formula; symmetry; theory; isochoric molar heat capacity at 50 K [J/(mol K)]; isochoric molar heat capacity at 100 K [J/(mol K)]; isochoric molar heat capacity at 200 K [J/(mol K)]; isochoric molar heat capacity at 298 K [J/(mol K)]; isochoric molar heat capacity at 600 K [J/(mol K)]; isochoric molar heat capacity at 1000 K [J/(mol K)]
MnSn2; I4/mcm; r²SCAN; 34.8; 58.5; 69.9; 72.6; 74.4; 74.7
RbNbO(AsO4)Cl; P4/nmm; r²SCAN; 54.9; 99.9; 148.5; 173.7; 206.1; 216.9
TcBr3; Pmmn; r2SCAN+rVV10; 38.8; 69.6; 89.6; 94.8; 98.4; 99.2
Ba4ZrN4; P-1; r²SCAN; 74.7; 129.6; 179.1; 198.9; 216.9; 221.4